Computed values

In-Ag-Al compound In4AgAl3 in No. 123
functional: r²SCAN
mass per unit volume: 6.434 g/cm^3
mean nearest-neighbour distance: 3.057 Å
lattice parameter a: 3.162 Å
c lattice constant: 16.73 Å
average nearest-neighbor distance at the 12-coordinate In site: 3.095 Å